r2SCAN+rVV10 gives Zn2Br3Cl (#25) a pressure derivative of the band gap of -1.5 meV/GPa, a calculated volume deformation potential of the band gap aV of 0.03 eV, a calculated aV (lowest direct gap) of 0.07 eV and a bulk modulus (K) of 18.3 GPa.
r2SCAN+U predicts that Cr(Se2O5)(HSeO3) (P21/c) has an electric field gradient Vzz at Cr of 0.44 ×10²¹ V/m², an EFG asymmetry (Cr) of 0.58, a Cr NQCC (absolute value) of 1.61 MHz, a highest nuclear quadrupole resonance frequency of chromium of 0.850 MHz, an electric field gradient Vzz at H of 2.82 ×10²¹ V/m² and an EFG asymmetry (H) of 0.18.
DFT-r2SCAN gives a self-trapped hole in In2MoO6 (P42/mnm) an E_trap of 0.56 eV, a level energy relative to the VBM (E − E_VBM) of 1.57 eV, a lattice deformation energy of 1.01 eV and a migration barrier of 0.38 eV.
r2SCAN+rVV10 predicts that the (100) surface of Al2SnO4 (Ama2) has an E_surf of 1.10 J m⁻².